- Mg0.375Cd0.0625Zn0.5625O/ZnO interface, coherently strained to (0001)-oriented ZnO: HSE06 + spin-orbit coupling (remark: this method failed a lab check: barrier for holes) E_v(Mg0.375Cd0.0625Zn0.5625O) - E_v(ZnO) -0.322 eV
- β-Ga1.75In0.25O3/β-In0.25Al0.75GaO3 interface, coherently strained to (001)-oriented β-Ga2O3: a dielectric-dependent hybrid + spin-orbit coupling (remark: this method failed a lab check: barrier for holes) E_v(β-Ga1.75In0.25O3) - E_v(β-In0.25Al0.75GaO3) 0.036 eV
- β-AlGaO3/β-In0.25Al0.75GaO3 interface, coherently strained to (001)-oriented β-AlGaO3: a dielectric-dependent hybrid + spin-orbit coupling (remark: this method failed a lab check: barrier for holes) E_v(β-AlGaO3) - E_v(β-In0.25Al0.75GaO3) -0.141 eV
- β-Al0.25In0.5Ga1.25O3/β-In0.25Ga1.75O3 on β-Ga2O3(010): a dielectric-dependent hybrid + spin-orbit coupling (remark: this method failed a lab check: barrier for holes) E_v(β-Al0.25In0.5Ga1.25O3) - E_v(β-In0.25Ga1.75O3) 0.170 eV